Simulation summary

Q: What does r²SCAN+rVV10 give for Ce1 F8 Pb2 (space group C2/m, no. 12)?
A: The calculated minimum direct band gap is 1.40 eV and the calculated band-gap energy (incl. SOC) is 1.30 eV.

Q: What does hybrid DFT (HSE06) give for Ca2 Rb2 S6 U1 (space group C2/m, no. 12)?
A: The calculated bandgap is 2.50 eV.

Q: What does DFT (PBEsol) give for Ca1 O4 Sb1 (110) (space group P-1, no. 2) (11.4 Å thin film)?
A: The surface energy is 0.73 J m⁻².

Task: estimate the DFT (r2SCAN) result for Be1 Ge1 N2 (space group Pna2_1, no. 33).
Answer: density 4.96 g/cm^3, energy relative to competing phases -161 meV per atom and E_coh 5.08 eV/atom

Q: What does DFT (r2SCAN) give for C40 CrSi2?
A: The ∂Pa/∂T at constant strain at room temperature is 4.8 MPa/K, the thermal pressure coefficient along the b axis at room temperature is 4.8 MPa/K and the ∂Pc/∂T at constant strain at room temperature is 4.6 MPa/K.

Task: estimate the r²SCAN+U result for NiMnF6 (space group R-3) (at 600 K).
Answer: lattice thermal conductivity 4.4 W/(m K), isotopically pure κph 4.4 W/(m K), κL at 100 nm grain size 3.7 W/(m K), phononic thermal diffusivity 1.3 mm²/s, volumetric heat capacity at constant volume 3.39 MJ/(m³ K) and heat-capacity-weighted anharmonic linewidth-to-frequency ratio in percent 4.3

Task: estimate the DFT (r2SCAN) result for Au2 N1 V1 (space group I4/mmm, no. 139) (remark: the magnetic order is undecided).
Answer: magnetic moment per atom 0.00 μB per atom

Q: What does r²SCAN+rVV10 give for Ba1 Cu1 Ga1 Sr1 (space group R3m, no. 160)?
A: The volume-normalized absorption cross section of a small nanosphere in water (400–700 nm) is 50 μm²/μm³ and the volume-normalized absorption cross section of a small nanosphere in water (700–1350 nm) is 5.9 μm²/μm³.

Task: estimate the DFT (r2SCAN) result for Cu4 P3 Y1 (space group P4/mmm, no. 123).
Answer: Im ε_inter at ħω = 0.5 eV 19, Im ε_inter at ħω = 0.75 eV 16, Im ε_inter at ħω = 1 eV 21, Im ε_inter at ħω = 1.25 eV 21, Im ε_inter at ħω = 1.5 eV 18 and Im ε_inter at ħω = 2 eV 16

Q: What does DFT (r2SCAN) give for Mo1 N2 Zr1 (space group P-6m2, no. 187)?
A: The ΔEf is -1.00 eV/atom.

Q: What does DFT (r2SCAN) give for B15 C3 Li1 Mg1 N12 (space group R-3, no. 148)?
A: The atomic volume is 9.4 Å³ per atom.

Task: estimate the r²SCAN+U result for Co1 Cs2 F6 (space group Fm-3m, no. 225).
Answer: principal component of the electric field gradient at the cesium site 0.59 ×10²¹ V/m², electric field gradient asymmetry η at the cesium nucleus 0.00, absolute value of eQV_zz/h at the cesium nucleus 0.049 MHz, highest pure quadrupole resonance frequency of cesium 0.010 MHz, principal component of the electric field gradient at the cobalt site 14.5 ×10²¹ V/m² and electric field gradient asymmetry η at the cobalt nucleus 0.00

Q: What does BLYP give for Au2 Co1 Ni1 Sn8 (space group I4/mmm, no. 139)?
A: The ΔEf is 0.01 eV/atom.

Task: estimate the WC result for O1 Rb6 Te2 (space group Fm-3m, no. 225) (remark: doubtful: it includes the strain energy of another functional's geometry).
Answer: ΔEf -1.02 eV/atom

Q: What does r²SCAN+rVV10 give for I12 Rh1 Tb7 (space group R-3, no. 148) (remark: 4f levels left out)?
A: The calculated bandgap is 0.13 eV.

Task: estimate the r²SCAN+U result for clinopyroxene CaMnGe2O6.
Answer: electron effective mass me* at 2° from c 0.38 m_0, electron effective mass at 2° from the normal to the bc plane 0.40 m_0 and electron effective mass along b 0.43 m_0

Task: estimate the DFT (r2SCAN) result for Ge2 In3 Pd1 Y3 (space group P-62m, no. 189).
Answer: absolute value of eQV_zz/h at the germanium nucleus 50.6 MHz and highest pure quadrupole resonance frequency of germanium 8.44 MHz

Task: estimate the hybrid DFT (HSE06) result for Ba1 F8 H6 (space group P-62c, no. 190).
Answer: calculated bandgap 10.11 eV

Q: What does DFT (r2SCAN) give for Ba8As5H (space group C2)?
A: The calculated bandgap is 1.53 eV.

Q: What does DFT (r2SCAN) give for Al1 Pd3 (space group I4/mcm, no. 140)?
A: The plasma frequency is 4.75 eV, the rms Fermi velocity ⟨v_F²⟩^(1/2) is 5.67 ×10⁵ m/s, the ρλ is 12.9 ×10⁻¹⁶ Ω m², the min. plasma freq. is 4.57 eV, the ħω_p (max) is 4.84 eV and the product of bulk resistivity and mean free path (ρ0λ) along the optimal axis is 12.0 ×10⁻¹⁶ Ω m².

Task: estimate the r²SCAN+rVV10 result for I1 N2 Sr4 (space group R-3m, no. 166).
Answer: DOS at EF with SOC 0.13 per eV per atom

Q: What does DFT (r2SCAN) give for La3Pd2Pt2Ge4 (space group Immm)?
A: The plasma frequency is 3.52 eV, the rms Fermi velocity ⟨v_F²⟩^(1/2) is 4.08 ×10⁵ m/s, the ρλ is 17.4 ×10⁻¹⁶ Ω m², the min. plasma freq. is 2.90 eV, the ħω_p (max) is 3.93 eV and the product of bulk resistivity and mean free path (ρ0λ) along the optimal axis is 13.6 ×10⁻¹⁶ Ω m².

Q: What does r²SCAN+rVV10 give for MnTa2Se2S4 (space group Cc)?
A: The density is 6.52 g/cm^3.

Task: estimate the PET-OMat-S (machine-learned potential) result for NaLiClI (space group Cc).
Answer: atomic volume 31.2 Å³ per atom

Task: estimate the hybrid DFT (HSE06) result for Ge1 Ru1 Si1 (001) (space group P4/nmm, no. 129) (5.4 Å thin film).
Answer: calculated bandgap 0.00 eV

Q: What does r²SCAN + SOC give for Co25 Ni4 (space group I-43m, no. 217)?
A: The orbital contribution to the Ni magnetic moment with spins oriented along the a axis is 0.046 μB.

Task: estimate the DFT (r2SCAN) result for Ag1 Al1 Cu1 Mg3 Y3 (space group P-6, no. 174).
Answer: average QTAIM charge of Y 1.50 e, average QTAIM charge of Mg 1.25 e, average QTAIM charge of Cu -3.09 e, average QTAIM charge of Ag -2.50 e and average QTAIM charge of Al -2.66 e

Task: estimate the DFT (r2SCAN) result for Mg2CuGa6 (space group C2/m).
Answer: unscreened Drude ħω_p 7.70 eV, smallest eigenvalue of the unscreened plasma frequency tensor 6.41 eV, ħω of the lowest plasmon 13.92 eV, quasi-static Q_LSPR (−ε1/ε2) at 633 nm 1.1, solar absorptance of an opaque sample 19 % and visible light transmittance of a 10 nm film 13 %

Q: What does r²SCAN+rVV10 give for cubic rubidium oxide (110) on top of pyrite-type platinum diarsenide (110)?
A: The W_sep is 1.19 J m⁻², the shortest nearest-neighbour distance across the interface is 1.74 Å and the interface dipole potential is -2.94 eV.

Q: What does DFT (r2SCAN) give for Cr1 Sb2 Zr6 (space group P-62m, no. 189) (remark: With all its spins parallel, the crystal lies 0.56 meV per spin above this order in r2SCAN, which is far less than in the model. So its spins don't follow the model, and none of these values can be relied on)?
A: The ⟨μ_spin(Cr)⟩ including induced moments is 2.48 μB.

Q: What does r²SCAN + SOC give for mobile holes (h⁺) in ordered In1.5Ga0.5F3 (space group Fmmm, no. 69) (remark: The undoped crystal's own electrons and holes change the coefficient by 10 μV/K or more up to 10¹⁸ per cm³ at 900 K, and the second set's often at heavier doping and lower temperature too. Those values hang on the gap, and on giving electrons and holes the same relaxation time. r2SCAN usually makes a gap too narrow. HSE06 gives these bands a gap of 1.83 eV)?
A: The thermoelectric power at 900 K and a carrier density of 1e+18 cm⁻³ is 691 μV/K, the thermoelectric power at 900 K and a carrier density of 1e+19 cm⁻³ is 505 μV/K, the thermoelectric power at 900 K and a carrier density of 1e+20 cm⁻³ is 309 μV/K and the thermoelectric power at 900 K and a carrier density of 1e+21 cm⁻³ is 134 μV/K.

Task: estimate the DFT (r2SCAN) result for ZnGa2GeN4 (space group I-42m).
Answer: static dielectric constant 10.0